{"compound": "As1 Fe1 Nb1", "space_group": "No. 189", "method": "DFT (PBE)", "magnetic moment per formula unit [μB]": 0.00}
{"compound": "Cu2 Sc3 Zr1", "space_group": "No. 123", "method": "DFT (r2SCAN)", "remark": "the magnetic order is undecided", "magnetic moment per formula unit [μB]": 0.00}
{"compound": "Re2 S1 Se1 Te2", "space_group": "No. 160", "method": "rVV10", "remark": "another spin order may be lower", "total magnetic moment per formula unit [μB]": 1.31}
{"compound": "As1 Fe1 Mn1", "space_group": "No. 189", "method": "DFT (PBEsol)", "remark": "other calculations of this phase find no net moment", "magnetic moment [μB per formula unit]": 4.42}
{"compound": "Br1 Cd1 Cl5 Fr2 Mn1", "space_group": "No. 8", "method": "LDA+U", "remark": "another spin order may be lower", "total spin moment [μB per formula unit]": 5.0}
{"compound": "YCr2CoC", "space_group": "P4/mmm", "method": "DFT (PBEsol)", "remark": "another spin order may be lower", "net moment [μB/formula unit]": 3.39}
{"compound": "O5 Sn1 Zn4", "space_group": "No. 29", "method": "r2SCAN+rVV10", "total spin moment [μB/formula unit]": 0.00}
{"compound": "Au1 Cd1", "space_group": "No. 17", "method": "DFT (r2SCAN)", "net moment per formula unit [μB]": 0.00}
{"compound": "Al3 Co2 Mn1", "space_group": "No. 123", "method": "PBEsol+SOC", "remark": "other calculations of this phase find no net moment", "net magnetic moment [μB per formula unit]": 1.81}
{"compound": "NaNO2", "space_group": "Imm2", "method": "DFT (PBE)", "total magnetic moment per formula unit [μB]": 0.00}
{"compound": "ZrTaN2", "space_group": "P63/mmc", "method": "DFT (r2SCAN)", "magnetic moment [μB/formula unit]": 0.00}
{"compound": "Bi1 Fe2 O8 Sb1", "space_group": "No. 71", "method": "hybrid DFT (HSE06)", "magnetic moment per formula unit [μB]": 0.00}